Calculated properties

crystal & space group & functional & remark & result \\
\hline
Sn1 Zr1 & Pnma, #62 & DFT-r2SCAN & - & absorption of a small sphere in water (400 to 700 nm) 15 μm²/μm³; absorption of a small sphere in water (700 to 1350 nm) 5.7 μm²/μm³ \\
Bi2 Hf4 P1 Sb1 & P-3m1, #164 & DFT-HSE06 & doubtful: it includes the strain energy of another functional's geometry & formation energy -0.6 eV per atom \\
MnB2 & Pmmn & DFT-r2SCAN & - & resistivity times mean free path along worst axis 35.0 ×10⁻¹⁶ Ω m² \\
Bi2 Br9 Cs3 & P-3m1, #164 & r²SCAN+rVV10 shifted to the HSE06 gap & - & refractive index at 589 nm (across c) 2.19; refractive index at 589 nm (along c) 2.21 \\